## NbVAu₁₀ (space group C2/m)
DFT-HSE06 results
remark: not the ground state
cell volume V: 422.1 Å³
number of formula units Z: 2

## B1 yttrium nitride
DFT-PBEsol results
volume of the unit cell (8 atoms): 114.5 Å³

## ScSbTe (space group Pnma)
DFT-r2SCAN results
unit cell volume (12 atoms): 307.6 Å³

## Mg₄Si₂O₇(NH₂)(OH) (space group Cm)
r2SCAN+rVV10 results
unit cell volume (Z = 2): 461.2 Å³

## Mg₂ZnN₂ (space group I4/mmm)
PET-OMat-S (machine-learned potential) results
unit-cell volume (10 atoms): 122.1 Å³
volume per atom: 12.21 Å³

## LaAuZn (space group P63/mmc)
DFT-PBE results
unit cell volume (6 atoms): 141.8 Å³
volume per atom: 23.63 Å³

## 1T-titanium diselenide
DFT-PBEsol results
conventional cell volume (3 atoms): 62.25 Å³
volume per atom: 20.75 Å³

## Ni₃Ga₇ (space group Im3̄m)
DFT-r2SCAN results
volume of the conventional unit cell: 585.2 Å³
number of atoms in the cell: 40

## Mg₂Zn₂Ga (space group Immm)
DFT-r2SCAN results
cell volume V: 179.0 Å³
number of atoms in the cell: 10

## MgHfAu₄Zn₂ (space group P4/mmm)
r2SCAN+SOC results
conventional cell volume: 135.8 Å³
number of atoms in the cell: 8

## WMo₃S₂Te₆ (space group P6̄m2)
rev-vdW-DF2 results
unit-cell volume: 279.5 Å³
number of formula units Z: 1

## Li₂CaGeSe₄ (space group I4̄2m)
DFT-r2SCAN results
unit cell volume (16 atoms): 370.6 Å³

## Au₂B₂S₂TeSe (space group C2)
r2SCAN+SOC results
unit cell volume: 303.0 Å³
number of formula units Z: 2

## YFeN2 (space group P4/mmm)
DFT-r2SCAN results
cell volume (Z = 1): 46.68 Å³

## TiPtSi (space group P63mc)
optPBE-vdW results
unit cell volume (Z = 2): 94.22 Å³

## Au₃Zn (space group R3̄m)
DFT-r2SCAN results
volume of the conventional unit cell (hexagonal axes): 201.1 Å³
number of formula units Z: 3

## molybdenum ditelluride (space group Pmn2₁)
r2SCAN+rVV10 results
cell volume: 312.6 Å³
number of atoms in the cell: 12

## Rh2WO6 (space group P321)
r2SCANh results
cell volume V (27 atoms): 284.9 Å³

## GeSi₃ (space group Fmm2)
PET-OMat-S (machine-learned potential) results
volume of the conventional unit cell (16 atoms): 357.1 Å³

## Ag2Pb (space group Fm-3m)
DFT-r2SCAN results
unit cell volume (Z = 4): 293.9 Å³

## MgSn₅ (space group P6̄2m)
AM05 results
volume of the unit cell (6 atoms): 151.6 Å³

## Ag₂HgGeS₂Te₂ (space group C2)
DFT-r2SCAN results
unit-cell volume (Z = 2): 439.8 Å³
volume per atom: 27.49 Å³

## CaMg2AsSb (space group P3m1)
DFT-PBEsol results
cell volume V: 126.8 Å³
number of formula units Z: 1
volume per atom: 25.37 Å³

## Sr2GaSbP (space group P21/m)
DFT-PBEsol results
volume of the conventional unit cell: 291.4 Å³
number of atoms in the cell: 10
volume per atom: 29.14 Å³